Computed values

| Formula | Symmetry | Theory | Remark | Result |
|---|---|---|---|---|
| Pd3TlO4 | Fm-3m, No. 225 | r2SCAN+rVV10 | - | cell volume V (Z = 8) 880.6 Å³ |
| AuSr2Sb | Fm-3m, No. 225 | r2SCAN+rVV10 | - | unit-cell volume 480.8 Å³; number of atoms in the cell 16 |
| strontium yttrium oxide | Fd-3m, No. 227 | LDA | - | cell volume 892.8 Å³; number of atoms in the cell 56 |
| Mg3InGaSn3Sb8 | P-4 | r2SCAN | - | cell volume (16 atoms) 544.3 Å³; volume per atom 34.02 Å³ |
| rocksalt lanthanum phosphide | - | PBEsol | - | unit cell volume (8 atoms) 214.1 Å³ |
| VAg2LiO4 | P21/c, No. 14 | r2SCAN | - | cell volume 432.0 Å³; number of atoms in the cell 32 |
| Ca4Ge3Si(BO3)8 | P-1 | r2SCAN | - | conventional cell volume 394.4 Å³; number of formula units Z 1 |
| Au3Ag2MgSc | C2, No. 5 | HSE06 | - | cell volume 260.9 Å³; number of atoms in the cell 14; volume per atom 18.64 Å³ |
| hcp hafnium | P63/mmc, No. 194 | RPBE | - | conventional cell volume 46.16 Å³; number of atoms in the cell 2 |
| Mo3C2P | R32, No. 155 | PET-OMAD-S (machine-learned potential) | - | unit cell volume (hexagonal axes) 208.4 Å³; number of atoms in the cell 18 |
| LiPbN | P42/mmc | PBE | - | cell volume (6 atoms) 103.6 Å³ |
| marcasite-type FeSe2 | Pnnm | PBEsol | doubtful | unit cell volume 99.12 Å³; number of formula units Z 2 |
| InRuZr6Si | P-6, No. 174 | BLYP | - | conventional cell volume 196.8 Å³; number of formula units Z 1 |
| ScInO3 | P2/m, No. 10 | PBEsol | - | cell volume V 117.6 Å³; number of formula units Z 2 |
| wurtzite zinc sulphide | P63mc, No. 186 | MACE-MPA-0 (machine-learned potential) | - | unit cell volume (4 atoms) 81.09 Å³ |
| Ba2ZnS3 | C2/m | r2SCAN | - | unit-cell volume (24 atoms) 662.9 Å³; volume per atom 27.62 Å³ |
| In2AlAs3 | I4/mmm | PBEsol | - | cell volume V 253.8 Å³; number of formula units Z 2 |
| stannic oxide | C2221, No. 20 | PBE | - | unit-cell volume (Z = 8) 564.7 Å³; volume per atom 23.53 Å³ |
| WHfCN | Pmn21, No. 31 | PET-MAD-S 1.6 (machine-learned potential) | - | cell volume 90.00 Å³; number of formula units Z 2 |
| MoTiHf2N4 | P4mm, No. 99 | PET-OMAD-S (machine-learned potential) | - | unit cell volume (8 atoms) 84.97 Å³ |
| SOBr2 | P21/m, No. 11 | rev-vdW-DF2 | - | unit-cell volume (8 atoms) 207.3 Å³; volume per atom 25.91 Å³ |
| 2H-SnS2 | P-3m1 | r2SCAN+D3(BJ) | - | unit cell volume 68.92 Å³; number of atoms in the cell 3 |
| rhenium | P63/mmc, No. 194 | PET-MAD-S 1.6 (machine-learned potential) | - | unit-cell volume (4 atoms) 58.99 Å³; volume per atom 14.75 Å³ |
| cadmium selenide | Cmc21, No. 36 | PBEsol | - | unit cell volume 226.0 Å³; number of formula units Z 4 |
| InGaPAs | Pmm2 | LDA | - | volume of the unit cell (4 atoms) 93.76 Å³; volume per atom 23.44 Å³ |
| HfTiO | P2/m | r2SCAN | - | unit-cell volume (Z = 2) 82.37 Å³ |
| AuAlGeSe4 | I-4 | mBEEF | - | unit cell volume (14 atoms) 354.8 Å³; volume per atom 25.34 Å³ |
| yttrium niobate | I41/amd, No. 141 | MACE-MPA-0 (machine-learned potential) | - | conventional cell volume (Z = 4) 365.6 Å³ |
| Au2KAsO4 | I-42m, No. 121 | SevenNet-0 (machine-learned potential) | - | unit cell volume (16 atoms) 261.3 Å³; volume per atom 16.33 Å³ |
| LuAgCs2Br6 | Fm-3m, No. 225 | r2SCAN+rVV10 | - | cell volume 1354 Å³; number of atoms in the cell 40 |
| Nb3HfO8 | R-3m, No. 166 | PET-OMAD-S (machine-learned potential) | - | cell volume V (hexagonal axes) 367.3 Å³; number of atoms in the cell 36 |
| FeY2O5 | Pnma, No. 62 | r2SCAN+U | - | unit cell volume (32 atoms) 422.4 Å³ |